| compound | space group | system | method | result |
|---|---|---|---|---|
| NiCu$_5$Co$_4$ | P2/m, no. 10 | -0.8% uniaxial deformation along [100] | r2SCAN meta-GGA | lattice parameter a 4.450 Å; b-axis length 2.449 Å; lattice parameter c 10.48 Å; density 9.098 g/cm^3; mean distance to the closest neighbouring atom 2.432 Å; distance from copper to the closest atom in its first coordination shell 2.437 Å |
| NiCo$_5$ | Cm, no. 8 | - | r2SCAN meta-GGA | atomic volume 10.6 Å³/atom |